According to hybrid DFT (HSE06), CdBH5 (space group C2/c) has an electron band mass of 0.60 m₀.